rhombohedral V₃N₂ (vanadium nitride) [R3̄c, #167] by r²SCAN, harmonic -> phonon cutoff frequency from r2SCAN 656 cm⁻¹, lowest cell-doubling phonon frequency (r2SCAN, negative if imaginary) 149 cm⁻¹, upper-to-lower edge frequency ratio of the lowest phonon band gap (r2SCAN, 1 if no gap) 1.41, volumetric lattice heat capacity C_V/V at 298 K from r2SCAN harmonic phonons 3.133 MJ/(m³·K)
monoclinic V-Ni compound V₃Ni₇ [C2/m, #12] by r²SCAN, harmonic -> phonon cutoff frequency from r2SCAN 298 cm⁻¹, lowest cell-doubling phonon frequency (r2SCAN, negative if imaginary) 73 cm⁻¹, upper-to-lower edge frequency ratio of the lowest phonon band gap (r2SCAN, 1 if no gap) 1, volumetric lattice heat capacity C_V/V at 298 K from r2SCAN harmonic phonons 3.409 MJ/(m³·K)